Q: What does r²SCAN+rVV10 give for rhodium vanadium telluride (RhVTe4) (#10)?
A: The unit-cell volume is 151.0 Å³ and the number of formula units Z is 1.

Q: What does SevenNet-l3i5 (machine-learned potential) give for Al6GaN3As4 (#160)?
A: The unit cell volume (hexagonal axes, Z = 3) is 721.2 Å³ and the volume per atom is 17.17 Å³.

Q: What does DFT (LDA) give for strontium iridium rhodium oxide (SrIrRhO6) (#149) (remark: doubtful)?
A: The unit cell volume (9 atoms) is 117.7 Å³.

Task: estimate the DFT (LDA) result for manganese cobalt selenide (MnCoSe) (#216).
Answer: unit cell volume 165.1 Å³ and number of formula units Z 4